DFT results

MACE-MPA-0 (machine-learned potential) run on B3N2P (space group Cm, monoclinic) (remark: doubtful) finished: conventional cell volume (12 atoms) = 123.6 Å³
DFT-r2SCAN run on K2MnN2H2 (space group Ibam) finished: conventional cell volume (Z = 4) = 404.3 Å³
r2SCAN+D4 run on Na4InI5 (space group Immm, orthorhombic) finished: conventional cell volume (20 atoms) = 704.4 Å³, volume per atom = 35.22 Å³
SevenNet-l3i5 (machine-learned potential) run on KLiTa2O6 (space group R32) finished: conventional cell volume (hexagonal axes, 30 atoms) = 372.2 Å³
r2SCAN+rVV10 run on Ge2TeCl3 (space group P3m1) finished: conventional cell volume (6 atoms) = 157.9 Å³
RPBE run on IrCoAgAl (space group F-43m, cubic) finished: conventional cell volume = 234.9 Å³, number of formula units Z = 4, volume per atom = 14.68 Å³
PBEsol+D3(BJ) run on AsSI (space group P21/m) finished: conventional cell volume = 157.6 Å³, number of atoms in the cell = 6
DFT-r2SCAN run on K2CuNbS4 (space group Fddd, orthorhombic) finished: conventional cell volume = 1698 Å³, number of atoms in the cell = 64, volume per atom = 26.54 Å³
SevenNet-0 (machine-learned potential) run on PtNiGe (space group Pm, monoclinic) finished: conventional cell volume = 128.6 Å³, number of atoms in the cell = 9
PET-OMat-S+D3(BJ) (machine-learned potential) run on LiInC (space group F-43m, cubic) finished: conventional cell volume = 154.0 Å³, number of atoms in the cell = 12
PET-MAD-S 1.6 (machine-learned potential) run on TaSnSe2 (space group P-6m2, hexagonal) finished: conventional cell volume = 95.22 Å³, number of formula units Z = 1
PET-OMat-S (machine-learned potential) run on Hf2WAu (space group P4/mmm) finished: conventional cell volume (4 atoms) = 76.31 Å³